r2SCAN+U predicts that lithium manganese iron oxide (Li₈Mn₂Fe₂O₁₁) [#1] has a formation energy of -2.03 eV per atom.
In the lab, BeI2 (phase not stated) shows a formation enthalpy of -192.5 kJ/mol, or -0.665 eV/atom (298.15 K). LAK predicts that beryllium iodide (BeI₂) [#142] has a formation energy of -0.58 eV per atom.
As measured, DyAs (Fm-3m) has a formation enthalpy of -78.1 kcal/mol (NaCl structure). BLYP predicts that dysprosium arsenide (DyAs) [#225] has a formation energy of -1.53 eV per atom.
DFT (PBEsol) predicts that Cr₃Sn intermetallic [#223] has a formation energy of 0.22 eV per atom.
r2SCAN+U predicts that Sr2LaMn2O7 [I4/mmm] has a formation energy of -2.88 eV per atom.
DFT-LDA predicts that LiTlInNbTe4 [I222] (remark: doubtful: it includes the strain energy of another functional's geometry) has a formation energy of -0.27 eV per atom.
r2SCAN+U gives rubidium lead molybdenum fluoride (RbPb₂MoF₈) [#10] a formation energy of -2.70 eV per atom.
r2SCAN meta-GGA predicts that Cs2CaMgP2 [P-4m2] has a formation energy of -0.87 eV per atom.